| crystal | symmetry | system | theory | remark | result |
|---|---|---|---|---|---|
| CrCa2N3 (001) surface | P-1, triclinic | outermost layer N, subsurface Ca | DFT (r2SCAN) | - | direction-averaged surface stress (tensile positive) 0.8 N/m |
| AlPdMgBa | R3m, rhombohedral | - | DFT (r2SCAN) | - | σ_abs/V for a small spherical nanoparticle in water at λ = 400–700 nm 36 μm²/μm³; σ_abs/V for a small spherical nanoparticle in water at λ = 700–1350 nm 5.8 μm²/μm³ |
| Co3FeLa2 | Cm, monoclinic | - | DFT (r2SCAN) | - | La-5d N(EF) per eV per La atom 0.38; La-4f N(EF) per eV per La atom 0.066; Fe-3d N(EF) per eV per Fe atom 0.53; Co-3d N(EF) per eV per Co atom 0.54 |
| RuSbO4 | P2_1/c, monoclinic | - | DFT (r2SCAN) | - | constant-volume specific heat capacity at 298 K 0.379 J/(g K) |
| BaTiO3–KTa0.5Nb0.5O3 heterointerface grown on SrTiO3(001) | - | - | a dielectric-dependent hybrid+SOC | this method failed a lab check: barrier for electrons | band offset CBM(KTa0.5Nb0.5O3) − CBM(BaTiO3) -0.316 eV |
| cubic SnTe(100) with an A15 W(100) overlayer | - | - | r²SCAN+rVV10 | this method failed a lab check: work of separation | work per unit area to separate the interface into two free surfaces 2.53 J/m^2 |
| Sc2Ba3O6 | I4/mmm, tetragonal | free holes | HSE06+SOC | - | maximum power factor divided by relaxation time at 300 K 7.4 ×10¹⁰ W/(m K² s); maximum power factor divided by relaxation time at 600 K 22 ×10¹⁰ W/(m K² s); maximum power factor divided by relaxation time at 900 K 36 ×10¹⁰ W/(m K² s) |
| Ti3CoBa8Si8O32 | P4, tetragonal | - | r²SCAN+U | - | magnetic polarization J 0.076 T |
| gamma-Hf(H2PO4)(PO4)·2H2O | - | - | r²SCAN and r²SCAN+rVV10 | signs depend on the cell's orientation | r63 0.21 pm/V; r41 0.00 pm/V |
| SnBeSb2 | I-42d, tetragonal | - | r²SCAN+rVV10 | - | me* (∥ ab) 0.21 m_e; c-axis electron effective mass 0.78 m_e |
| Pt4Ni4Co5 | I4/m, tetragonal | - | r²SCAN+SOC | - | magnetic anisotropy energy density 2.17 MJ/m³; magnetocrystalline anisotropy energy 0.24 meV per magnetic atom; magnetocrystalline anisotropy field μ₀H_A 5.3 T; magnetic hardness parameter 1.59; theoretical maximum energy product 215 kJ/m³; spin-only saturation magnetization μ₀M_s 1.04 T |
| MnNiRuAl | F-43m | 99Ru Mössbauer spectrum | DFT (r2SCAN) | - | Ru isomer shift relative to Ru metal -0.31 mm/s; quadrupole coupling eQV_zz at the Ru site 0.00 mm/s |
| ordered In0.5Ga0.5N | Pmc2_1, orthorhombic | Mg_Ga defect | r²SCAN with HSE06 band edges | - | (0/1-) charge transition level above the VBM 0.05 eV; (0/1-) charge transition level below the CBM 1.54 eV |
| GaNi6Mn | P4/mmm, tetragonal | - | LAK | - | electronic density of states near the Fermi level (within about 0.2 eV) 0.425 states/eV per atom; spin polarisation of the electronic states near the Fermi level -26.87 %; largest local spin magnetic moment μ_spin 3.715 μ_B |
| inverse perovskite Ba3SiO | - | free holes | r²SCAN+SOC | The undoped crystal's own electrons and holes change the coefficient by 10 μV/K or more up to 10¹⁹ per cm³ at 600 K and up to 10²⁰ at 900 K, and the second set's often at heavier doping and lower temperature too. Those values, of which some even have their sign reversed, hang on the gap, and on giving electrons and holes the same relaxation time. r2SCAN usually makes a gap too narrow. HSE06 gives these bands a gap of 0.60 eV | S (300 K, doping 1e+18 cm⁻³) 582 μV/K; S (300 K, doping 1e+19 cm⁻³) 385 μV/K; S (300 K, doping 1e+20 cm⁻³) 196 μV/K; S (300 K, doping 1e+21 cm⁻³) 61 μV/K |
| Ni2Ra2KF9 | R3m, rhombohedral | - | hybrid DFT (HSE06) | - | theoretical bandgap energy 6.32 eV |